Computed values

AM05 predicts that hexagonal C₂SiTa [P6₃mc] has a cell volume V (8 atoms) of 97.21 Å³.
DFT-PBEsol gives rhombohedral BiK₂Pb₃ [R3̄m] a unit-cell volume (hexagonal axes, Z = 3) of 619.0 Å³.